Compound, Space group, System, Method, Remark, Result
monoclinic BeP2 (beryllium diphosphide), C2/c, "substitutional Pb impurity at the P site (Pb_P) (site 1 of 5), site fraction 1/16", hybrid DFT (HSE06), doubtful: it includes the strain energy of another functional's geometry, substitution energy 2.91 eV
Ag2SiF6, P-3m1, -, r2SCAN+rVV10, -, B_0 71 GPa